Simulation summary

| crystal | space group | method | result |
|---|---|---|---|
| orthorhombic Hf2V2N3 | Imm2 | DFT-PBEsol | lowest optical phonon at the zone centre (negative if imaginary) 129.0 cm⁻¹; electron-phonon coupling constant λ 0.719; electrons' mean free path at 300 K 2.128 nm |
| orthorhombic Sr2Zn4InGaGe2 | Amm2 | PET-OMAD-S (machine-learned potential) | lowest optical phonon at the zone centre (negative if imaginary) 44.52 cm⁻¹ |